C6H2NF5 (space group Cc, no. 9) by r²SCAN+rVV10 -> mean Bader charge (C) 0.61 e, mean Bader charge (H) 0.45 e, mean Bader charge (N) -1.20 e, mean Bader charge (F) -0.67 e